PBE predicts that LuOCl (space group #129) has a unit cell volume of 118.1 Å³ and a number of formula units Z of 2.

r2SCAN predicts that SmCoSb2 (space group #129) has a unit cell volume of 191.5 Å³ and a number of atoms in the cell of 8.

PBEsol predicts that Ba2CdC3N6 (space group #12) has a unit cell volume of 411.8 Å³, a number of formula units Z of 2 and a volume per atom of 17.16 Å³.

PBEsol gives ordered SrMgAuSi1.5Ge0.5 (space group #5) a unit cell volume of 405.4 Å³ and a number of atoms in the cell of 20.

PBEsol gives Nb5Ag (space group #65) a unit cell volume of 208.4 Å³ and a number of formula units Z of 2.

PBE+D3(BJ) gives SnGeSe4 (space group P2/m) a unit cell volume of 142.7 Å³ and a number of atoms in the cell of 6.

r2SCAN predicts that V2GaC MAX phase has a unit cell volume of 94.16 Å³ and a number of formula units Z of 2.

r2SCAN predicts that Cs4Bi3O2F15 (space group #25) has a unit cell volume (24 atoms) of 630.2 Å³.